Q: What does r²SCAN give for calcite calcium carbonate?
A: The α_e is 6.42, the dimensionless Fröhlich hole–phonon coupling constant is 8.87 and the mean longitudinal optical phonon energy is 50 meV.

Task: estimate the r²SCAN result for LaGeS3 in P21/c.
Answer: α_e 2.36, electron polaron stabilization energy 71 meV, electron polaron effective mass 2.1 m_e, dimensionless Fröhlich hole–phonon coupling constant 2.18, binding energy of the hole polaron 65 meV and hole polaron effective mass 1.7 m_e

Task: estimate the r²SCAN result for scheelite scandium vanadate.
Answer: α_e 3.83, electron polaron stabilization energy 314 meV, dimensionless Fröhlich hole–phonon coupling constant 3.18 and binding energy of the hole polaron 257 meV

Task: estimate the r2SCAN+rVV10 and r2SCAN result for monoclinic Sb2F7 in P2_1/m.
Answer: α_e 10.1, dimensionless Fröhlich hole–phonon coupling constant 10.4 and mean longitudinal optical phonon energy 37 meV

Task: estimate the r²SCAN result for tetragonal Ba3Ga2O6 in I4/mmm.
Answer: α_e 1.86, electron polaron stabilization energy 108 meV, electron polaron effective mass 0.58 m_e and mean longitudinal optical phonon energy 57 meV

Q: What does r²SCAN give for trigonal MgZn4O5 in P3m1?
A: The α_e is 0.955, the electron polaron stabilization energy is 70 meV, the electron polaron effective mass is 0.32 m_e and the mean longitudinal optical phonon energy is 72 meV.

Q: What does r²SCAN give for monoclinic CaLaGa3S7 in P2_1?
A: The α_e is 1.97, the electron polaron stabilization energy is 59 meV, the electron polaron effective mass is 0.91 m_e, the dimensionless Fröhlich hole–phonon coupling constant is 2.42, the binding energy of the hole polaron is 72 meV and the hole polaron effective mass is 1.5 m_e.

Q: What does r²SCAN give for InAl2P3 in Cc?
A: The α_e is 0.302, the electron polaron stabilization energy is 15 meV, the electron polaron effective mass is 0.36 m_e, the dimensionless Fröhlich hole–phonon coupling constant is 0.421, the binding energy of the hole polaron is 21 meV and the mean longitudinal optical phonon energy is 50 meV.

Task: estimate the r²SCAN result for monoclinic Ba2NdAlO5 in P2_1.
Answer: α_e 2.83, electron polaron stabilization energy 144 meV, electron polaron effective mass 0.96 m_e and mean longitudinal optical phonon energy 49 meV

Task: estimate the r²SCAN result for orthorhombic TmCuS2 in Pnma.
Answer: α_e 1.37, electron polaron stabilization energy 46 meV, electron polaron effective mass 0.96 m_e, dimensionless Fröhlich hole–phonon coupling constant 1.39, binding energy of the hole polaron 47 meV and hole polaron effective mass 1.1 m_e

Task: estimate the r2SCAN+rVV10 and r2SCAN result for chalcopyrite Ga2SbAs.
Answer: α_e 0.032, electron polaron stabilization energy 1.0 meV, electron polaron effective mass 0.041 m_e, dimensionless Fröhlich hole–phonon coupling constant 0.086, binding energy of the hole polaron 2.8 meV and mean longitudinal optical phonon energy 32 meV

Q: What does r2SCAN+rVV10 and r2SCAN give for MgCdSeS in P3m1?
A: The α_e is 0.629, the electron polaron stabilization energy is 23 meV, the electron polaron effective mass is 0.20 m_e, the dimensionless Fröhlich hole–phonon coupling constant is 1.41, the binding energy of the hole polaron is 53 meV and the hole polaron effective mass is 1.4 m_e.

Task: estimate the r2SCAN+rVV10 and r2SCAN result for tetragonal Ba2Ca2SbAsO in I4mm.
Answer: α_e 0.936, electron polaron stabilization energy 24 meV, electron polaron effective mass 0.25 m_e, dimensionless Fröhlich hole–phonon coupling constant 1.15, binding energy of the hole polaron 30 meV and hole polaron effective mass 0.40 m_e

Q: What does r²SCAN give for orthorhombic lead aluminate in Ama2?
A: The α_e is 4.62, the electron polaron stabilization energy is 199 meV, the electron polaron effective mass is 4.1 m_e, the dimensionless Fröhlich hole–phonon coupling constant is 6.60 and the mean longitudinal optical phonon energy is 40 meV.

Q: What does r²SCAN give for tetragonal MgZnSi2As4 in I-4?
A: The α_e is 0.197, the electron polaron stabilization energy is 7.7 meV, the electron polaron effective mass is 0.39 m_e, the dimensionless Fröhlich hole–phonon coupling constant is 0.177 and the binding energy of the hole polaron is 6.8 meV.

Q: What does r²SCAN give for α-beryllium hydride in Ibam?
A: The α_e is 0.757, the electron polaron stabilization energy is 122 meV, the electron polaron effective mass is 0.65 m_e and the mean longitudinal optical phonon energy is 160 meV.

Q: What does r2SCAN+rVV10 and r2SCAN give for monoclinic Y2Ag2Te3Se in Cm?
A: The α_e is 1.16, the electron polaron stabilization energy is 26 meV, the electron polaron effective mass is 0.97 m_e, the dimensionless Fröhlich hole–phonon coupling constant is 0.773, the binding energy of the hole polaron is 17 meV and the hole polaron effective mass is 0.44 m_e.

Q: What does r2SCAN+rVV10 and r2SCAN give for monoclinic Ba2ZnSbN in P2_1/m?
A: The α_e is 1.56, the electron polaron stabilization energy is 44 meV, the electron polaron effective mass is 1.2 m_e, the dimensionless Fröhlich hole–phonon coupling constant is 1.06, the binding energy of the hole polaron is 30 meV and the hole polaron effective mass is 0.37 m_e.

Q: What does r²SCAN give for alpha-bismuth tantalate?
A: The α_e is 2.56, the electron polaron stabilization energy is 171 meV, the dimensionless Fröhlich hole–phonon coupling constant is 4.42 and the binding energy of the hole polaron is 302 meV.

Task: estimate the r²SCAN result for Pb3Zr2TiO9 in P3m1.
Answer: α_e 3.71, electron polaron stabilization energy 232 meV, electron polaron effective mass 5.7 m_e, dimensionless Fröhlich hole–phonon coupling constant 2.45, binding energy of the hole polaron 150 meV and hole polaron effective mass 1.5 m_e

Task: estimate the r2SCAN+rVV10 and r2SCAN result for ZrP2O6F2 in P-3m1.
Answer: α_e 3.63, electron polaron stabilization energy 298 meV, electron polaron effective mass 3.5 m_e, dimensionless Fröhlich hole–phonon coupling constant 5.18, binding energy of the hole polaron 435 meV and mean longitudinal optical phonon energy 78 meV